Computed values

Crystal; Space group; System; measured; Functional; Remark; Result
VCo; P4/nmm; -; -; r2SCAN; -; formation energy from the elements -0.11 eV atom⁻¹
NbSeI; R3m; -; -; r²SCAN+rVV10; -; "average net Bader charge per Nb atom 1.32 e; average net Bader charge per Se atom -0.81 e; average net Bader charge per I atom -0.51 e"
CuZn5; Cm; -; -; r2SCAN; -; "partial DOS of Cu 3d states at EF per eV and Cu atom 0.048; partial DOS of Zn 3d states at EF per eV and Zn atom 0.004"
Hf2NbC3; P-3m1; (10-11) surface, ending in C over Nb; -; r2SCAN; -; vacuum work function 4.75 eV
TiVN2; I41/amd; double counting: following, kelvin: 600; -; PBEsol+DMFT at 600 K, paramagnetic; -; DMFT bandgap Eg in the PM phase 0.0 eV
La2PtAl6Si4; R-3m; (0001) surface, ending in Al over Si; -; r2SCAN; -; half the trace of the surface stress tensor (tensile positive) 0.9 N/m
MgInMoF6; P-31c; -; -; r²SCAN+U; -; "principal component of the electric field gradient at the fluorine site 6.55 ×10²¹ V/m²; (Vxx − Vyy)/Vzz at the F site 0.71"
Mn2N3; Cmc21; -; -; r2SCAN; -; "shear modulus μ 29 GPa; tensile modulus 75 GPa"
SrCu2GeS4; I-42m; -; -; AMSET without the carriers' screening of phonons (r²SCAN's bands fitted to HSE06's, with spin-orbit coupling); -; "electron mobility at 600 K (AMSET) 27 cm2/V·s; n-type PF_max at 600 K calculated with AMSET 5.2 μW/(cm K²); Seebeck coefficient calculated with AMSET at 600 K and an electron concentration of 10¹⁹ cm⁻³ -291 μV/K; maximum figure of merit zT under electron doping at 600 K using an assumed lattice thermal conductivity 0.24; second-best-axis μn at 600 K computed with AMSET 27 cm2/V·s; intrinsic electron–polar-phonon scattering rate at 600 K 134.9 per ps"
HfO2 (hafnium dioxide); Pca21; V_Hf-V_O associate; -; HSE06; "the host may rearrange around v_Hf–v_O(0); v_Hf can rearrange into a lower defect"; E_bind (positive = bound) for (V_Hf-V_O) (q = 0) formed from V_Hf (q = -2) + V_O (q = +2) 2.23 eV
NbZrInC; P-3m1; -; -; PBEsol; without LO-TO splitting; highest optical phonon frequency at Γ 620 1/cm
Ca2GeO4 (dicalcium germanate); P21/c; temperature: 300; Ca2GeO4 (cunyite, Pnma): thermal conductivity 0.03 W/(cm K) (298 K, Cr4+-doped laser crystal); Boltzmann equation in PET-MAD, on a structure that the potential relaxed and DFT didn't; -; "κC/(κP + κC) at room temperature (phonon BTE, ML potential) 30.66 %; fraction of the scattering of heat-carrying phonons arising from four-phonon (4ph) processes at room temperature in a Boltzmann transport calculation with a machine learning interatomic potential (MLIP) 9.8 %; phonon MFP at 50% of cumulative κL at room temperature from the Boltzmann transport equation with an MLIP 6.7 nm; lattice thermal conductivity along the a axis at room temperature from the Boltzmann transport equation with a machine learning interatomic potential 2.42 W/(m·K); lattice thermal conductivity along the b axis at room temperature from the Boltzmann transport equation with a machine-learning potential 2.55 W/(m·K); phonon thermal conductivity along the c axis at room temperature from the BTE with an ML potential 2.31 W/(m·K)"
YHgIn2; P4/mmm; -; -; r2SCAN; -; "In 5p orbital occupancy per atom 2.2; occupied In 5p band center relative to the Fermi level -2.94 eV"
Y8Pt; P-62m; -; -; r2SCAN; -; total spin magnetization with SOC 0.68 μB per formula unit
HfCuP2; P4/nmm; -; -; r2SCAN; -; "ε2^inter(0.5 eV) 19; ε2^inter(0.75 eV) 14; ε2^inter(1 eV) 16; ε2^inter(1.25 eV) 17; ε2^inter(1.5 eV) 21; ε2^inter(2 eV) 20"
ordered AgGa0.5Al0.5S2; I-4; -; -; r2SCAN; -; "shear modulus μ 20 GPa; tensile modulus 55 GPa"